DFT results

1. Pb3CdSe4 [I4/mmm], at 2 GPa: r2SCAN meta-GGA volume strain εV -3.396 %